First-principles data

r²SCAN predicts that CoPtH (space group P4/mmm) has a cell volume V (3 atoms) of 29.46 Å³ and a volume per atom of 9.820 Å³.

PBE+D3 gives GeSiO4 (space group C2) a unit-cell volume of 361.6 Å³ and a number of formula units Z of 4.